Computed values

Hf$_{2}$TiO$_{6}$ (P4$_{2}$/mnm, No. 136) | DFT-r2SCAN | mean static permittivity 43.2 | mean polar phonon 85 meV | mean phonon 45 meV
pyrite-type MgO$_{2}$ | DFT-r2SCAN (remark: The zero-point shift is larger than 1.5 eV, far beyond any that we have tested, so it's doubtful) | mean static permittivity 6.2 | mean polar phonon 72 meV | mean phonon 53 meV